Calculated properties

Calculations on Ni$_6$SnPb (Cmmm) with AM05 yield a unit cell volume of 203.4 Å³ and a number of formula units Z of 2.
With MACE-MPA-0+D3(BJ) (machine-learned potential), we obtain for Zr$_3$SeS$_2$H$_3$Cl$_3$ (Cm) a unit cell volume of 437.7 Å³ and a number of atoms in the cell of 24.
With DFT (PBEsol), we obtain for Zr$_4$Se$_3$S (I4mm) a unit cell volume of 306.8 Å³ and a number of formula units Z of 2.
With MACE-MPA-0 (machine-learned potential), we obtain for FeRuGa (Cm) (remark: not the ground state) a unit cell volume of 323.8 Å³ and a number of formula units Z of 8.